DFT results

formula & space group & method & volume per atom [Å³/atom] \\
\hline
Al$_{8}$CeCr$_{4}$ & I4/mmm, tetragonal & r2SCAN meta-GGA & 16.6 \\